{"formula": "Fe4Pd5", "sg": "No. 139", "xc": "PBEsol", "remark": "doubtful: the cell is unstable against strain in DFT", "elastic constant C11 [GPa]": 167.2, "elastic constant C12 [GPa]": 251.6, "elastic constant C13 [GPa]": 169.8, "elastic constant C33 [GPa]": 228.2, "elastic constant C44 [GPa]": 77.42}
{"formula": "C5H4ClNO3S", "sg": "P21/c", "xc": "r2SCAN+rVV10", "formation energy [eV per atom]": -0.43}
{"formula": "RaSiO3", "sg": "No. 221", "xc": "G₀W₀@r2SCAN (with r2SCAN's spin-orbit coupling added)", "calculated least direct gap by G0W0 with spin-orbit coupling [eV]": 2.19, "calculated excess of the least direct gap over the band gap by G0W0 with spin-orbit coupling [eV]": 0.00}
{"formula": "La3Co4Sn13", "sg": "Pm-3n", "xc": "r2SCAN", "unscreened plasma energy of free electrons [eV]": 1.81, "lowest plasmon [eV]": 14.21, "sunlight absorbed by an opaque piece [%]": 39, "daylight through a 10 nm film [%]": 14, "mean interband ε2 from 800 to 2500 nm": 44}